We ran DFT (r2SCAN) on ScVAl2B8 (No. 183) and found that its unit cell volume is 103.4 Å³ and its number of atoms in the cell is 12.
When CoNi2Li (No. 123) is calculated with DFT-PBEsol, the cell volume (Z = 1) is 43.55 Å³.